MgO [Fm-3m], N on O's site next to Ti on Mg's site; r²SCAN; double donor level (+2/+1) above E_v: -0.30 eV; donor level (+1/0) above E_v: 3.56 eV; acceptor level (0/-1) above E_v: 5.44 eV
tetragonal Ta₅Si₃(110) with a pyrite-type PdAs₂(110) overlayer; r2SCAN+rVV10; work of separation W_sep: 3.18 J/m²; minimum atom–atom distance between film and substrate: 2.41 Å; contact potential across the interface: 0.73 eV
monoclinic AuBi₃Ni [P2₁/m]; PET-OMat-S (machine-learned potential); minimum optical phonon frequency ω_min at the Γ point (imaginary modes negative): 27.45 cm^-1
tetragonal Al₄Fe₃ [I4/mmm]; r²SCAN (remark: metallic, and in good metals electrons carry most of the heat); Pugh's ratio B/G: 1.51; longitudinal acoustic velocity: 7.17 km s⁻¹; transverse sound velocity: 4.25 km s⁻¹; average sound velocity: 4.71 km s⁻¹; Debye temp.: 601 K; minimum lattice thermal conductivity: 1.6 W/(m·K)
Mg5ZnO6 [C2/m]; r²SCAN; Froehlich coupling parameter of the electron polaron: 1.70; binding energy of the electron polaron: 144 meV; electron effective mass including polaronic renormalisation: 0.49 m_e; hole Fröhlich coupling constant: 3.71; polaron binding energy E_p (holes): 325 meV; m* (hole polaron): 4.5 m_e
tetragonal HfPb₃Pt₁₂ [P4/mmm], (001) surface; RPBE; hydrogen adsorption energy calculated with the RPBE functional: -0.51 eV; sulfur adsorption energy calculated with the RPBE functional: -1.92 eV; difference in energy of adsorption (H minus S) at the GGA-RPBE level: 1.41 eV
monoclinic Ca₂NbO₆Ru [C2/m]; MS-PBEl; electronic DOS in a window of about ±0.2 eV centered on the Fermi energy: 0.208 states/eV per atom; spin polarisation near the Fermi level: -93.07 %; largest local spin magnetic moment μ_spin: 0.803 μ_B
orthorhombic calcium indium sulfide [Cccm], Sn-on-In substitution, under the most favorable growth conditions for the defect; r2SCAN with HSE06 band edges; formation energy E_f of the defect with charge +1 for a Fermi level at the top of the valence band: -1.36 eV; formation energy E_f of the defect with charge 0 for a Fermi level at the top of the valence band: 0.84 eV; formation energy E_f of the defect with charge -1 for a Fermi level at the top of the valence band: 3.10 eV
tetragonal CaNi₂P₂ [I4/mmm]; PBEsol+DMFT; largest long-lived d-shell local moment in the paramagnetic state: 0.054 μ_B; highest instantaneous on-site magnetic moment of the d electrons: 0.959 μ_B; QP mass enhancement: 1.209
Li2YRhO4 [P2/m]; WC (remark: doubtful: it includes the strain energy of another functional's geometry); enthalpy of formation: -2.09 eV atom⁻¹
BaF4 [P21/m]; r²SCAN; per-atom electron population of the occupied Ba(5p) states: 6.0; Ba 5p-band center vs. VBM (occupied states): -8.54 eV; per-atom electron population of the occupied F(2p) states: 5.4; F 2p-band center vs. VBM (occupied states): -1.76 eV
orthorhombic Ba₃O₄Sr [Cmmm], N-on-O substitution, site multiplicity 4, Wyckoff letter h, frac. coords 0.26 0 0.5; r2SCAN with HSE06 band edges; ZPL position for hole capture by a center of charge -1: 2.07 eV; E_rel (h⁺ capture at q = -1): 0.83 eV; avg. phonon energy (h⁺ capture at q = -1): 35 meV; lower bound to the Huang-Rhys S factor for hole capture at a centre in charge state -1: 23.6; classical energy barrier for hole capture by multiphonon emission at charge -1: 0.46 eV; free-to-bound emission peak (radiative hole capture, initial q = -1): 1.24 eV